Computed values

crystal; space group; functional; valence spin splitting [meV]; valence spin splitting coefficient α [eV Å]; conduction spin splitting [meV]; conduction spin splitting coefficient α [eV Å]
BS₄ScSr; P2₁/m; r2SCAN with spin–orbit coupling; 0.00; 0.00; 0.00; 0.00